Calculated properties

r2SCAN gives Be [P63/mmc] (-2.4% uniaxial strain along [0001]) (remark: doubtful) an E_strained − E_unstrained of 5.938 meV/atom. HSE06+D3(BJ) predicts that half-Heusler NaZnAs has a computed band gap of 0.70 eV. r2SCAN+rVV10 predicts that Cs3Sn2Br9 [P-3m1] has a formation energy per atom of -1.41 eV atom⁻¹. r2SCAN predicts that KNi3BiS2 [R-3m] has a mass density of 5.97 g/cm³, a ΔE vs. competing phases of 225 meV/atom, a cohesive energy Ec of 3.63 eV atom⁻¹ and a DOS at EF of 0.34 per eV per atom. LDA+SOC gives cubic Cu3AgBr4 [Pm-3m, cubic] an electronic density of states near the Fermi level (within about 0.4 eV) of 0.327 states/eV per atom. r2SCAN gives cubic CaZrF6 a total magnetic moment per atom of 0.00 μ_B/atom. HSE06+D3(BJ) predicts that monoclinic Lu4S5O(100) [C2, monoclinic] (t_film = 9.8 Å) has a surface IP of 6.21 eV. r2SCAN predicts that monoclinic Sr2AgNbO6 [P2_1/c, monoclinic] has a volume per atom of 13.4 Å³ per atom. r2SCAN gives eulytite (Bi4Si3O12) a mass density of 6.74 g/cm³, a ΔE vs. competing phases of -24 meV/atom and a cohesive energy Ec of 5.19 eV atom⁻¹. Experimentally, it has a density of 6750 kg/m³ (eulytite). r2SCAN+rVV10 gives H5O2F [P21212] a total magnetic moment per atom of 0.00 μ_B/atom. r2SCAN gives monoclinic Cu2CdGa2Te5 [C2, monoclinic] a volume per atom of 28.8 Å³ per atom. PBE gives Pd an incompressibility of 168 GPa. As measured, Pd (Fm-3m) has a bulk modulus of 193 GPa (compressibility). PBE gives trigonal CaMgP2S6 [P312, trigonal] a volume per atom of 26.9 Å³ per atom. PET-MAD-S 1.6 (machine-learned potential) gives the (100) surface of InGa2As3 [Imm2] (4.1 Å film) a γ_surf of 0.51 J m⁻². PBEsol predicts that RbBiO3 [Pm-3m] has a logarithmic average phonon frequency ω_log of 10.8 meV, a London penetration depth λL in the clean limit of 104 nm, a ξ0 (clean limit) of 16 nm, a spread of SC gap Δ(k) over the FS of 94 % and a product λ⟨ω²⟩ of EPC constant and mean square phonon frequency of 238 meV². LDA gives a sheet of hexagonal HfS2 [P6_3/mmc, hexagonal] (4 monolayers) a cleaving energy of 0.21 J m⁻².